First-principles data

Within r²SCAN, V$_3$N (P2$_1$, no. 4) is found to have a total magnetic moment per atom of 0.00 μB/atom.

Within r2SCAN+rVV10, CrO$_3$ (Amm2, no. 38) is found to have a V$_{zz}$ at the Cr nucleus of 5.53 ×10²¹ V/m², a quadrupole asymmetry parameter for chromium of 0.28, a magnitude of C$_Q$(Cr) of 20.0 MHz and a highest pure quadrupole resonance frequency of chromium of 10.1 MHz.